DFT results

DFT (r2SCAN) run on YHf6Ru4Al in P4/mmm finished: maximum on-site magnetic moment = 0.22 Bohr magnetons, net magnetization = 0.00 T, absolute value of the spin polarization at EF = 0.00 %, energy gain of the FM state over the most stable alternative spin configuration = -21 meV per magnetic atom
r2SCAN+rVV10 run on MnZrSe3 in I41/amd finished: maximum on-site magnetic moment = 4.34 Bohr magnetons, net magnetization = 0.00 T, energy gain of the FM state over the most stable alternative spin configuration = -54 meV per magnetic atom
DFT (r2SCAN) run on Sr2Fe3RuSi4 in P4/nmm finished: maximum on-site magnetic moment = 2.37 Bohr magnetons, net magnetization = 0.00 T, absolute value of the spin polarization at EF = 0.00 %, energy gain of the FM state over the most stable alternative spin configuration = -45 meV per magnetic atom
DFT (r2SCAN) run on CoPN2 in Fdd2 finished: maximum on-site magnetic moment = 1.82 Bohr magnetons, net magnetization = 0.62 T, energy gain of the FM state over the most stable alternative spin configuration = 55 meV per magnetic atom
DFT (r2SCAN) run on Fe6NiPt in Fm-3m finished: maximum on-site magnetic moment = 3.02 Bohr magnetons, net magnetization = 2.17 T, absolute value of the spin polarization at EF = 72 %, energy gain of the FM state over the most stable alternative spin configuration = 113 meV per magnetic atom
DFT (r2SCAN) run on CaGdO2 in R-3m finished: maximum on-site magnetic moment = 6.95 Bohr magnetons, net magnetization = 0.00 T, absolute value of the spin polarization at EF = 0.00 %, energy gain of the FM state over the most stable alternative spin configuration = -25 meV per magnetic atom
r2SCAN+U run on SrZnCo(PO4)2 in P-1 finished: maximum on-site magnetic moment = 2.60 Bohr magnetons, net magnetization = 0.00 T, energy gain of the FM state over the most stable alternative spin configuration = -1 meV per magnetic atom
r2SCAN+rVV10 run on GdBi5Ge6Te15 in P31m (remark: the magnetic order is undecided) finished: maximum on-site magnetic moment = 7.04 Bohr magnetons, net magnetization = 0.10 T, energy gain of the FM state over the most stable alternative spin configuration = 0.0 meV per magnetic atom